Calculated properties

Fe₂O₉Sr₃Zr in P3̄m1, #164 was studied in r²SCAN+U (remark: has imaginary modes; may be too low, without LO-TO splitting), where its ω_max equals 815 1/cm.

NdSbTe in P4/nmm, #129 was studied in r²SCAN+rVV10 (remark: has imaginary modes; may be too low, without LO-TO splitting), where its ω_max equals 147 1/cm.

Within r2SCAN, NdHo3S6 in P21/m is found to have an ω_max of 353 1/cm, a frequency of the highest longitudinal optical (LO) mode at the Γ point of 353 1/cm, an average phonon frequency ⟨ω⟩ of 185 1/cm, a Debye temp. (from avg. phonon frequency) of 354 K, a largest phonon band gap of 9 1/cm and a ZPVE of 34.3 meV/atom.

Within r2SCAN, Dy₂O₃ in P3̄m1, #164 is found to have an ω_max of 631 1/cm, a frequency of the highest longitudinal optical (LO) mode at the Γ point of 631 1/cm, an average phonon frequency ⟨ω⟩ of 302 1/cm, a Debye temp. (from avg. phonon frequency) of 580 K, a largest phonon band gap of 0 1/cm and a ZPVE of 56.2 meV/atom. In the lab, Dy2O3 (Mn2O3 type, Ia-3) shows a Debye temperature of 377.9 K (polycrystal, 298 K, from elastic constants).

Within r2SCAN, AgAlP₂S₆ in Fdd2, #43 is found to have an ω_max of 617 1/cm, an average phonon frequency ⟨ω⟩ of 263 1/cm, a Debye temp. (from avg. phonon frequency) of 505 K, a largest phonon band gap of 90 1/cm, a ZPVE of 49.0 meV/atom and a constant-volume specific heat capacity at 298 K of 0.543 J/(g K).

BLi₃S₃ in Pnma, #62 was studied in r2SCAN, where its ω_max equals 865 1/cm, its frequency of the highest longitudinal optical (LO) mode at the Γ point equals 864 1/cm, its average phonon frequency ⟨ω⟩ equals 318 1/cm, its Debye temp. (from avg. phonon frequency) equals 610 K, its largest phonon band gap equals 312 1/cm and its ZPVE equals 59.2 meV/atom.